Computed values

CdZn3O4 (Amm2) by GGA-PBEsol → cell volume 213.5 Å³, number of formula units Z 2, volume per atom 13.34 Å³
MgS (P6_3mc) by LDA → cell volume 175.5 Å³, number of formula units Z 4
NaSr2CmTi4O12 (P-42m) by r²SCAN → cell volume (20 atoms) 232.4 Å³, volume per atom 11.62 Å³
rutile NbO2 (P4_2/mnm) by PET-OMat-S (machine-learned potential) → unit-cell volume (Z = 2) 73.70 Å³
NaNbO3 (Pm-3m) by MACE-MPA-0 (machine-learned potential) → volume of the conventional unit cell 64.40 Å³, number of formula units Z 1
α-CsPbBr3 by r²SCAN → cell volume 209.2 Å³, number of formula units Z 1
MgPtBi (F-43m) by r2SCAN+rVV10 → unit cell volume (12 atoms) 267.0 Å³
Hf5CrN6 (P4/mmm) by MACE-MPA-0 (machine-learned potential) → conventional cell volume (Z = 1) 135.5 Å³